Computed values

Formula, Symmetry, Theory, Result
Be11C4N2, P3m1, r²SCAN+rVV10, unit cell volume 115.4 Å³; number of atoms in the cell 17
Ta2C, Fd-3m, PET-MAD-S 1.6 (machine-learned potential), unit cell volume (Z = 16) 666.4 Å³
CsAsF6, R-3, r2SCAN, "unit cell volume (hexagonal axes, 24 atoms) 410.9 Å³; volume per atom 17.12 Å³"
cubic Sr2NiWO6, Fm-3m, PBEsol, unit cell volume 482.9 Å³; number of formula units Z 4
VNiPd, Pmmm, r2SCAN, unit cell volume (Z = 2) 76.80 Å³; volume per atom 12.80 Å³
Fe4Co3Si3, R3m, r2SCAN, unit cell volume (hexagonal axes) 321.0 Å³; number of atoms in the cell 30
Ba3Zn2As4, C2/m, HSE06, unit cell volume (Z = 2) 507.6 Å³
hexagonal CdS, -, PBEsol, unit cell volume 99.35 Å³; number of formula units Z 2